First-principles data

DFT (PBEsol) run on CrMoAs2 (Pmc21) finished: cell volume V = 117.8 Å³, number of formula units Z = 2